First-principles data

| compound | symmetry | system | method | anisotropic Eliashberg T_c (r2SCAN, with any spin-orbit correction) [K] |
|---|---|---|---|---|
| V4BP3 | P63/mmc | spin-orbit: if heavy | anisotropic Eliashberg theory in r2SCAN | 0.1 |